DFT results

* hexagonal Zr₅Zn in P6̄2m, #189: HISS lowest Γ-point phonon frequency excluding acoustic modes (imaginary reported as negative) 59.59 cm-1
* tetragonal Zr₂RuHg in P4/mmm, #123: PET-OMat-S (machine-learned potential) lowest Γ-point phonon frequency excluding acoustic modes (imaginary reported as negative) 72.65 cm-1
* tetragonal PbGe₂ in I4₁/amd, #141: PET-MAD-S 1.6 (machine-learned potential) (remark: metallic, and in good metals electrons carry most of the heat; the lattice part leaves out scattering by electrons, so may be too high) lowest Γ-point phonon frequency excluding acoustic modes (imaginary reported as negative) 35.90 cm-1, κ_l,avg (300 K) 11.54 W/(m·K), κ_L perpendicular to c at room temperature 12.99 W/(m·K), lattice thermal conductivity in the c direction at room temperature 8.636 W/(m·K), average κ_L at room temperature (isotopically pure) 11.84 W/(m·K)
* hexagonal V₃ZnC₂ in P6₃/mmc, #194: PET-MAD-S 1.6 (machine-learned potential) lowest Γ-point phonon frequency excluding acoustic modes (imaginary reported as negative) 66.33 cm-1
* Ti2AuAgAl2 in P-6m2: PBEsol lowest Γ-point phonon frequency excluding acoustic modes (imaginary reported as negative) 79.89 cm-1, phonon resistivity ρ_ph perpendicular to c at room temperature 114.5 μΩ·cm, ρ_ph(300 K) along c 19.78 μΩ·cm, electron-phonon coupling strength λ 0.525, conduction-electron mean free path at room temperature 2.598 nm
* tetragonal tin diselenide in I4̄2d, #122, ε_[110] = -3%, uniaxial: vdW-DF2 (remark: doubtful: it relaxed to a cell whose proportions differ from the given one's by over 8%) lowest Γ-point phonon frequency excluding acoustic modes (imaginary reported as negative) 17.77 cm-1
* orthorhombic GaAlB₂N₄ in Amm2, #38, -1.5% equibiaxial strain in (001): PET-OMat-S (machine-learned potential) lowest Γ-point phonon frequency excluding acoustic modes (imaginary reported as negative) 187.5 cm-1
* NaAgGa2Te4 in I-4: PBEsol lowest Γ-point phonon frequency excluding acoustic modes (imaginary reported as negative) 20.64 cm-1
* tetragonal Sc₂GaAl₂N₅ in I4̄m2, #119, at the lattice parameters of In₂GaAl₂N₅: PBEsol lowest Γ-point phonon frequency excluding acoustic modes (imaginary reported as negative) 100.3 cm-1, ⟨ε_∞⟩ 6.043, direction-averaged n(0) 2.458, signed birefringence (n_ε − n_ω) 0.033
* tetragonal gadolinium niobate in I4₁/amd, #141, at the lattice parameters of GdVO₄: PBE0 lowest Γ-point phonon frequency excluding acoustic modes (imaginary reported as negative) -77.09 cm-1
* orthorhombic cesium cyanide in Pmmn, #59: r2SCAN lowest Γ-point phonon frequency excluding acoustic modes (imaginary reported as negative) 26.11 cm-1, ⟨ε_∞⟩ 2.073, direction-averaged n(0) 1.440
* trigonal AlB₃P₂As₂ in P3m1, #156, +2% equibiaxial strain in (0001): HSE06 lowest Γ-point phonon frequency excluding acoustic modes (imaginary reported as negative) 74.77 cm-1
* rhombohedral Ge₃Bi₂S₆ in R3m, #160: r²SCAN+rVV10 lowest Γ-point phonon frequency excluding acoustic modes (imaginary reported as negative) 30.08 cm-1
* rhombohedral Mg₂STe in R3̄m, #166: PBEsol lowest Γ-point phonon frequency excluding acoustic modes (imaginary reported as negative) 66.07 cm-1
* gamma-iron disilicide, +3.6% equibiaxial strain in (001): PBEsol lowest Γ-point phonon frequency excluding acoustic modes (imaginary reported as negative) 273.7 cm-1
* hexagonal CdTi₄SnC₂ in P6̄m2, #187: PET-OMat-S (machine-learned potential) lowest Γ-point phonon frequency excluding acoustic modes (imaginary reported as negative) 60.16 cm-1
* SrSiN2 in I-42d: PET-OMat-S+D3(BJ) (machine-learned potential) lowest Γ-point phonon frequency excluding acoustic modes (imaginary reported as negative) 135.9 cm-1
* Eu2BiSb2 in Immm: MACE-MPA-0 (machine-learned potential) lowest Γ-point phonon frequency excluding acoustic modes (imaginary reported as negative) 48.68 cm-1
* monoclinic KO₂F₂ in C2/m, #12: AM05 (remark: doubtful: it relaxed to a cell whose proportions differ from the given one's by over 8%) lowest Γ-point phonon frequency excluding acoustic modes (imaginary reported as negative) -29.39 cm-1
* rhombohedral Sc₂SeS in R3̄m, #166: MACE-MPA-0 (machine-learned potential) lowest Γ-point phonon frequency excluding acoustic modes (imaginary reported as negative) 142.5 cm-1
* rhombohedral ZnIn₄As₄Se in R3m, #160: PBEsol lowest Γ-point phonon frequency excluding acoustic modes (imaginary reported as negative) 30.10 cm-1, κ_l,avg (300 K) 8.849 W/(m·K), κ_L perpendicular to c at room temperature 9.077 W/(m·K), average κ_L at room temperature (isotopically pure) 8.904 W/(m·K)
* Zn4SSeTe2 in Cm, +1.5% uniaxial strain along [010]: r2SCAN lowest Γ-point phonon frequency excluding acoustic modes (imaginary reported as negative) 51.15 cm-1
* orthorhombic Ga₅AsSb₄ in Imm2, #44: r2SCAN lowest Γ-point phonon frequency excluding acoustic modes (imaginary reported as negative) 51.81 cm-1, κ_l,avg (300 K) 20.58 W/(m·K), average κ_L at room temperature (isotopically pure) 20.92 W/(m·K)
* tetragonal yttrium tantalate in P4̄m2, #115, P = 5 GPa: SevenNet-0 (machine-learned potential) lowest Γ-point phonon frequency excluding acoustic modes (imaginary reported as negative) -99.63 cm-1